Computed values

At the r²SCAN level, the 193Ir Mössbauer spectrum of CeIrGeH (P-6m2) shows an isomer shift against Ir metal (Ir) of 0.37 mm/s.
According to r²SCAN, the 193Ir Mössbauer spectrum of Sc2IrAl3 (R-3m) has an isomer shift against Ir metal (Ir) of 0.50 mm/s.
According to r²SCAN, the 193Ir Mössbauer spectrum of Nb3Fe8Ir (R3m) has an isomer shift against Ir metal (Ir) of 0.39 mm/s.
At the r²SCAN level, the 193Ir Mössbauer spectrum of TiTaVIr (F-43m) shows an isomer shift against Ir metal (Ir) of 1.79 mm/s and a quadrupole splitting (Ir) of 0.00 mm/s.